Calculated properties

r2SCAN+rVV10 predicts that Mn₃Ga₂Al (space group Cmmm, orthorhombic) has a unit cell volume (12 atoms) of 159.6 Å³ and a volume per atom of 13.30 Å³.